[DFT-r2SCAN] Zn5Au6Ni (Immm): E_hull = 32 meV atom⁻¹, cohesion energy = 2.89 eV per atom, density of states at the Fermi level = 0.34 per eV per atom, unenhanced Sommerfeld coefficient γ = 9.6 mJ/(mol K²), ρ_calc = 14.19 g/cm³, formation enthalpy with spin-orbit coupling = -0.186 eV per atom
[r²SCAN+rVV10] amorphous SiO2–Al2O3–TiO2 (61 mol% SiO2, 22 mol% Al2O3, 17.1 mol% TiO2) (remark: a learned potential made the glass): vibrational entropy S_vib at 300 K = 1.74 k_B per atom, zero-point energy = 95.8 meV atom⁻¹